Computed values

Compound, Space group, System, Method, r2SCAN harmonic phonon heat capacity at 298 K [J/(mol K)]
Hf2RuPdSn2, P-4m2, element: Sn, "r²SCAN, harmonic, at constant volume", 144.6
NaHgAs, Pbcm, element: Na, "r²SCAN+rVV10, harmonic, at constant volume", 72.6